| compound | space group | system | theory | remark | result |
|---|---|---|---|---|---|
| TaNF2 | Imma, orthorhombic | - | r2SCAN+rVV10 | - | net magnetic moment μ 0.0 μB per atom |
| amorphous HfO2 | - | Fe on Hf's site, mean over sites | HSE06 | this method missed its lab check; a learned potential made the glass | unrelaxed charge transition level from E_VBM, -1 → -2 in the -1 geometry 4.50 eV; Ec − E_vert(-1→-2) 1.12 eV; unrelaxed charge transition level from E_VBM, -2 → -1 in the -2 geometry 2.37 eV; Ec − E_vert(-2→-1) 3.25 eV; unrelaxed charge transition level from E_VBM, -3 → -2 in the -3 geometry 4.29 eV; Ec − E_vert(-3→-2) 1.34 eV |
| orthorhombic CaZrO3 | Pnma | - | revPBE | - | theoretical energy band gap 4.0 eV |
| Ti2La3O4N3 | I-4m2, tetragonal | - | r2SCAN | - | number of electrons in occupied 5d states per La atom 1.2; La 5d-band center vs. VBM (occupied states) -3.05 eV; number of electrons in occupied 4f states per La atom 0.2; La 4f-band center vs. VBM (occupied states) -2.03 eV; number of electrons in occupied 3d states per Ti atom 2.1; Ti 3d-band center vs. VBM (occupied states) -3.29 eV |
| CaGeSe2 | Pm, monoclinic | - | r2SCAN+rVV10 | - | theoretical energy band gap 0.9 eV |
| Bi2InSr2 | Cmc21, orthorhombic | - | r2SCAN+rVV10 | - | absorptive part of the interband relative permittivity at 0.5 eV 3.0; absorptive part of the interband relative permittivity at 0.75 eV 5.2; absorptive part of the interband relative permittivity at 1 eV 6.8; absorptive part of the interband relative permittivity at 1.25 eV 6.3; absorptive part of the interband relative permittivity at 1.5 eV 6.2; absorptive part of the interband relative permittivity at 2 eV 15 |
| Rh2ZrSc | P4/mmm, tetragonal | - | r2SCAN | - | distance between the nearest scandium and rhodium atoms 2.82 angstrom; distance between the nearest zirconium and rhodium atoms 2.82 angstrom |
| AlCd2AgO4 | I-42m, tetragonal | - | r2SCAN | - | in-plane (ab) hole effective mass 1.7 m₀; c-axis hole mass mh,c 19 m₀ |